Computed values

Li8HgCd3Cl16 (P2/m) by r²SCAN+rVV10 -> cell volume V 584.6 Å³, number of atoms in the cell 28